DFT results

Compound, Space group, Functional, Remark, Result
BiSnGa, "Cm, No. 8", PBEsol, "doubtful: the k-mesh, or the interpolation on it, may be too coarse", unit cell volume 150.3 Å³; number of formula units Z 2
Sn5Nb6Sc, "R-3m, No. 166", r2SCAN, -, "unit cell volume (hexagonal axes, 72 atoms) 1485 Å³"
SnZnRh4Sc2, "R-3m, No. 166", HSE06, -, unit cell volume (hexagonal axes) 371.8 Å³; number of formula units Z 3
VReP2, P-3m1, PBEsol, -, unit cell volume 52.95 Å³; number of atoms in the cell 4
CoO3CF, "P4/nmm, No. 129", r2SCAN+U+rVV10, -, unit cell volume 143.6 Å³; number of formula units Z 2; volume per atom 11.97 Å³
beta-GaAlO3, -, PBE, -, unit cell volume 207.9 Å³; number of atoms in the cell 20
TiCs2F4Cl2, "C2/m, No. 12", HSE06, -, unit cell volume 500.0 Å³; number of atoms in the cell 18; volume per atom 27.78 Å³
vacancy-ordered double perovskite HfCs2Br6, -, PBEsol, -, unit cell volume (Z = 4) 1254 Å³; volume per atom 34.85 Å³
Al4AsSb3, "R3m, No. 160", BLYP, -, unit cell volume (hexagonal axes) 723.7 Å³; number of atoms in the cell 24
TaZr3Ca3LiO12, "P2_1, No. 4", r2SCAN, -, unit cell volume (Z = 2) 498.4 Å³; volume per atom 12.46 Å³
GaLuO3, "P6_3/mmc, No. 194", PBE, -, unit cell volume (Z = 2) 123.8 Å³
Mg2PbHg4Te7, R3m, PBEsol, -, unit cell volume (hexagonal axes) 1501 Å³; number of formula units Z 3
Mo2SrO4, "P-1, No. 2", r2SCAN, -, unit cell volume (42 atoms) 532.1 Å³
Pr2O3, P-3m1, LAK, -, unit cell volume 79.10 Å³; number of atoms in the cell 5
L10 GaTi, -, r2SCAN, -, unit cell volume 30.86 Å³; number of formula units Z 1
PdAuInGe, "P3m1, No. 156", SevenNet-0 (machine-learned potential), doubtful: it relaxed to a cell whose proportions differ from the given one's by over 8%, unit cell volume 81.21 Å³; number of atoms in the cell 4; volume per atom 20.30 Å³
Co5U, "R-3m, No. 166", r2SCAN, -, "unit cell volume (hexagonal axes, 54 atoms) 709.0 Å³"
ReNiSr2O6, "Fm-3m, No. 225", PBE, -, unit cell volume 502.3 Å³; number of atoms in the cell 40
YbCs2Cl4, "I4/mmm, No. 139", rMS-RPBEl, -, unit cell volume (14 atoms) 540.0 Å³; volume per atom 38.57 Å³
CoIn2Cu, P4/mmm, HSE12s, not the ground state; doubtful: it relaxed to a cell whose proportions differ from the given one's by over 8%, unit cell volume 71.39 Å³; number of formula units Z 1; volume per atom 17.85 Å³
ZnSrO2, "R-3m, No. 166", r2SCAN, -, unit cell volume (hexagonal axes) 225.1 Å³; number of formula units Z 3
LuRh3B, Pm-3m, PBEsol, -, unit cell volume 69.98 Å³; number of atoms in the cell 5
Au3Cu2Sb, "Cmmm, No. 65", LDA, -, unit cell volume (12 atoms) 193.9 Å³; volume per atom 16.16 Å³
CrCs2ClBr5, "I4mm, No. 107", PET-OMat-S (machine-learned potential), -, unit cell volume (18 atoms) 646.1 Å³; volume per atom 35.90 Å³